First-principles data

Formula; Symmetry; System; Theory; Result
C8H4O4Sn; C2; (001) facet, H termination above H and C; r2SCAN+rVV10; "cleavage energy 11.0 meV/Å²; tensile surface stress averaged over directions 0.1 N/m"
MgSn4Se5; C2/m; -; DFT-PBEsol; lowest optical phonon at the zone centre (negative if imaginary) 52.84 cm⁻¹